BaIn2Bi in Cmcm
functional: r2SCAN+rVV10
spin polarization of the current (negative for minority spin): 0.00 %
rms Fermi velocity: 8.51 10⁵ m/s
min. plasma freq. over all directions: 3.49 eV
resistivity × mean free path (ρλ): 21.1 10⁻¹⁶ Ω m²
resistivity–mean free path product along the most favorable axis: 14.0 10⁻¹⁶ Ω m²
ρλ along the worst axis: 31.9 10⁻¹⁶ Ω m²